DFT results

PN2F5 (Immm) was studied in r2SCAN+D3(BJ), where its unit cell volume equals 235.0 Å³, its number of formula units Z equals 2 and its volume per atom equals 14.69 Å³.
the lanthanum zinc arsenide LaZn3As3 (C2/m) was studied in GGA-PBEsol, where its volume of the conventional unit cell equals 1210 Å³ and its number of formula units Z equals 8.
the potassium osmium iodide K2OsI6 (P21/c) was studied in GGA-PBE, where its cell volume (18 atoms) equals 736.4 Å³ and its volume per atom equals 40.91 Å³.
Within r²SCAN, the tantalum cobalt boride Ta3CoB7 (Cmcm) is found to have a unit cell volume (Z = 4) of 393.8 Å³ and a volume per atom of 8.950 Å³.
Within r2SCAN+rVV10, NiAs-type ZrTe is found to have a unit cell volume of 95.32 Å³ and a number of formula units Z of 2.
the barium tin tantalum oxide Ba2SnTaO6 (Fm-3m) was studied in r²SCAN, where its unit cell volume equals 598.8 Å³, its number of formula units Z equals 4 and its volume per atom equals 14.97 Å³.
the actinium magnesium mercury hydride AcMgHgH (P4/nmm) was studied in r²SCAN, where its conventional cell volume equals 181.0 Å³, its number of formula units Z equals 2 and its volume per atom equals 22.63 Å³.
Within HSE, BaCaSn intermetallic (Pnma) is found to have a unit-cell volume (Z = 4) of 460.0 Å³.
ordered Cd0.5Zn0.5S (Pmn21) was studied in r²SCAN, where its cell volume equals 178.1 Å³ and its number of atoms in the cell equals 8.
RbLiEu2F6 (P4/nmm) was studied in GGA-PBE, where its unit cell volume (20 atoms) equals 329.0 Å³.
Within SevenNet-0 (machine-learned potential), AlGa3N3As (Pm) is found to have a unit-cell volume (8 atoms) of 112.9 Å³.
Ti5Co6Al intermetallic (Immm) was studied in r²SCAN, where its unit cell volume (24 atoms) equals 312.7 Å³.